Computed values

[DFT-HSE06] rubidium hexafluorouranate(IV) [P-62m]: cell volume (9 atoms) = 153.7 Å³